Crystal; Symmetry; Method; Total magnetic moment allowing for noncollinear order [μB per formula unit]
orthorhombic Cu₅CoSc₆O₁₃; Amm2, #38; r²SCAN+U, by a search for non-collinear orders; 0.00
CoRu; Pmma; r²SCAN, by a search for non-collinear orders; 0.00
tetragonal ZnCo₂MnO₄; I-42m, #121; r²SCAN+U, by a search for non-collinear orders; 1.00